We ran r2SCAN on TiNiZnIn in F-43m and found that its average Bader volume of Ti is 11.1 Å³, its average Bader volume of Ni is 16.0 Å³, its average Bader volume of Zn is 15.0 Å³ and its average Bader volume of In is 17.9 Å³.

We ran r2SCAN on Ni14CuGa in Amm2 and found that its μ_0M_s is 0.61 T and its spin polarisation P(E_F) is -67 %.

When OsO2 on a 4H-SiC(0001) substrate is calculated with r2SCAN, the specific interface energy γ_i is -2.98 J/m2.

We ran HSE06 on MgTi2O5 in Pmmn and found that its calculated VBM–CBM gap is 4.9 eV. Measurements on MgTi2O5 (pseudobrookite, Cmcm) find a band gap of 3.4 eV.

When CsEuS2 in R-3m is calculated with r²SCAN+rVV10, the ΔE_f is -1.9 eV/atom.

We ran r²SCAN+rVV10 on NiTe in R-3m and found that its modulus of rigidity is 21.9 GPa, its Young's modulus of elasticity is 57.0 GPa, its Poisson's ratio is 0.30, its crystallographic density D_x is 7.37 g cm⁻³, its incompressibility K is 46.3 GPa and its A_U is 0.46. When NiTe (P63/mmc) is measured, the bulk modulus is 103 GPa. When NiTe (imgreite, P63/mmc) is measured, the density is 8.47 g/cm³ (calculated from X-ray cell).

When MoTe2(0001) (P63/mmc) on a SiC(111)B (F-43m) substrate is calculated with r²SCAN+rVV10 with HSE06 band edges, the barrier height for holes going from MoTe2 to SiC is 0.07 eV and the barrier height for electrons going from SiC to MoTe2 is -0.94 eV.

When TmCuO2 in R-3m is calculated with HSE06, the lattice thermal conductivity (LTC) along the highest-LTC direction, HSE06-BTE, 300 K is 33.96 W/m·K.

When the (01-12) surface of Ga3GeAs3 in R3 is calculated with r2SCAN, the surface energy γ is 0.8 J/m2.

We ran SOGGA11 on Mo2Ir3Au3 in Pmmn and found that its calculated VBM–CBM gap is 0.0 eV.

We ran r2SCAN on EuCo2Si2 in I4/mmm and found that its D(E_F) is 0.68 per eV per atom.

We ran r2SCAN on Ti5Ge2Sb2 in Cmce and found that its average interband dielectric loss factor ε″ over the 800–2500 nm band is 36.

When Cd2SnGeAs4 in I-42m is calculated with r²SCAN+rVV10, the N(E_F) including spin-orbit coupling is 0.05 per eV per atom.

We ran r2SCAN on CaNi5 in P6/mmm and found that its μ_0M_s is 0.37 T and its spin polarisation P(E_F) is -69 %.

When amorphous Hf78Ba22 oxide is calculated with r²SCAN+rVV10 (remark: a learned potential made the glass), the harmonic specific heat at 500 K is 0.317 kJ/(kg K) and the harmonic specific heat at 600 K is 0.326 kJ/(kg K).

When La3Ir3Zn2 in Cmcm is calculated with r2SCAN, the real part of the relative permittivity at 633 nm is 3.3 and the imaginary part of the dielectric function at 633 nm is 24.

We ran r²SCAN+rVV10 on C6H8GdNO9S in P-1 and found that its hull distance is 99 meV atom⁻¹, its crystal binding energy relative to isolated atoms is 5.06 eV/atom and its crystallographic density D_x is 2.57 g cm⁻³.

We ran r²SCAN+rVV10 on Pt(100) (Fm-3m)/ZnTe(100) (F-43m) and found that its shortest film–substrate distance is 2.48 Å and its interface dipole barrier is -0.0625 eV.

When B replacing S (site 3 of 3) in Sc6GeS5 in C2/m (1 in every 20 substituted) is calculated with PBEsol (remark: doubtful), the energy of substitution is 2.8 eV.

When La3Sb2As in Immm is calculated with r²SCAN+rVV10, the shortest La–As bond length is 3.12 Å and the shortest La–Sb bond length is 3.22 Å.

When Sc5InAl2 in I4/mcm is calculated with r2SCAN, the Curie–Weiss θ is 39 K.

We ran r2SCAN on CoAuSnSe3 in Cmcm and found that its average Bader volume of Co is 11.2 Å³, its average Bader volume of Au is 24.8 Å³, its average Bader volume of Sn is 20.3 Å³ and its average Bader volume of Se is 24.7 Å³.

When Al replacing Si in SrSiN2 in P21/c is calculated with r²SCAN with HSE06 band edges (remark: further charges may be stable), the unpaired electron count at charge 0 is 1 and the unpaired electron count at charge -1 is 0.00.

When Cu2Ge in Fm-3m is calculated with LDA (remark: without LO-TO splitting), the top zone-centre optical mode is 238 1/cm.